Calculated properties

Formula, Symmetry, Functional, Result
CsSbO3, #148, HSE06, "unit-cell volume (hexagonal axes, 30 atoms) 663.0 Å³"
Zn6S5O, #6, r²SCAN, unit-cell volume 217.5 Å³; number of formula units Z 1
ThZr2O6, C2/m, r²SCAN, unit-cell volume 264.8 Å³; number of atoms in the cell 18
BaMg2Te2S, #44, GGA-PBEsol, unit-cell volume (Z = 2) 344.7 Å³
KCaCo2N2, #115, r²SCAN, unit-cell volume (6 atoms) 101.1 Å³
In31SnN32, #221, r²SCAN, unit-cell volume 810.9 Å³; number of atoms in the cell 64
hexagonal LaCl3, -, LDA, unit-cell volume (Z = 2) 199.3 Å³
Ga3AlAs3N, #25, PET-OMat-S (machine-learned potential), unit-cell volume 158.2 Å³; number of atoms in the cell 8; volume per atom 19.77 Å³
BaRh3Ge2, #191, r²SCAN, unit-cell volume (6 atoms) 109.8 Å³; volume per atom 18.30 Å³
YInN2, R-3m, PET-OMat-S (machine-learned potential), unit-cell volume (hexagonal axes) 333.0 Å³; number of atoms in the cell 24
ordered PbZr0.75Ti0.25O3, #6, HSE06, unit-cell volume (20 atoms) 282.8 Å³
SrMgAgSn2, #119, r²SCAN, unit-cell volume (10 atoms) 265.5 Å³; volume per atom 26.55 Å³
pyrite-type SiO2, -, r²SCAN, unit-cell volume 87.72 Å³; number of formula units Z 4
Ba4CaF10, #87, GGA-PBEsol, unit-cell volume 539.5 Å³; number of formula units Z 2; volume per atom 17.98 Å³
Hg2SnGeAs2P2, C2, GGA-PBEsol, unit-cell volume 401.3 Å³; number of formula units Z 2
ordered SrTe0.4S0.6, #166, r2SCAN+rVV10, "unit-cell volume (hexagonal axes, 30 atoms) 926.4 Å³; volume per atom 30.88 Å³"
MgNi2AgGe2, Pmn21, PET-OMat-S (machine-learned potential), unit-cell volume (Z = 2) 184.0 Å³
1T-ZrS2, P-3m1, r2SCAN+rVV10, unit-cell volume 68.55 Å³; number of atoms in the cell 3; volume per atom 22.85 Å³
Sr4HgPb2, R-3m, LDA, unit-cell volume (hexagonal axes) 723.6 Å³; number of formula units Z 3
RhCo3, Cmc21, GGA-PBE, unit-cell volume 189.9 Å³; number of atoms in the cell 16
TiCrRu6, P4/mmm, r²SCAN, unit-cell volume 108.7 Å³; number of formula units Z 1
TaPt6In, #123, r²SCAN, unit-cell volume (Z = 1) 127.3 Å³; volume per atom 15.91 Å³
CuAg3, #187, HSE06, unit-cell volume 65.83 Å³; number of formula units Z 1
Rb3AuC4, I4/mmm, r²SCAN, unit-cell volume (16 atoms) 483.8 Å³